Computed values

compound, space group, theory, result
AgRu₂W, Fm3̄m, PBE, cell volume 243.0 Å³; number of formula units Z 4
W₂Nb₂Se₅Te₃, P3m1, rev-vdW-DF2, cell volume 277.9 Å³; number of formula units Z 1; volume per atom 23.16 Å³
LaMg₂S₃, P3̄m1, PBEsol, cell volume (6 atoms) 118.5 Å³; volume per atom 19.75 Å³
Ag2MgSiSe3S, Cm, r²SCAN+rVV10, cell volume (Z = 2) 381.8 Å³; volume per atom 23.86 Å³
RbGe3P3, Pmc21, r²SCAN+rVV10, cell volume (Z = 2) 368.6 Å³
ScTi2In3, Cmmm, PET-MAD-S 1.6 (machine-learned potential), cell volume 240.7 Å³; number of atoms in the cell 12
Ni₃Mn₂, C2/m, MACE-MPA-0 (machine-learned potential), cell volume 110.7 Å³; number of formula units Z 2
Mg₃ZnS₄, P4̄3m, r2SCAN, cell volume 200.5 Å³; number of atoms in the cell 8
beta′-AgMg, -, SevenNet-l3i5 (machine-learned potential), cell volume (Z = 1) 37.12 Å³; volume per atom 18.56 Å³
NiTe₂O₅, Pnma, r²SCAN+U, cell volume 921.0 Å³; number of atoms in the cell 64
V4CN3, Cmmm, PBEsol, cell volume 136.4 Å³; number of formula units Z 2
IrPtCu3Al5, P4mm, MACE-MPA-0 (machine-learned potential), cell volume 135.2 Å³; number of formula units Z 1
Zn6Te5S, Cm, rVV10, cell volume (24 atoms) 665.3 Å³
Pb₄SeS₃, Pm3̄m, rVV10+SOC, cell volume 224.3 Å³; number of formula units Z 1
Pt₃Pa, Pm3̄m, r2SCAN, cell volume (4 atoms) 72.36 Å³; volume per atom 18.09 Å³
Ga₅AsSb₄, Cm, PET-OMAD-S (machine-learned potential), cell volume 545.1 Å³; number of atoms in the cell 20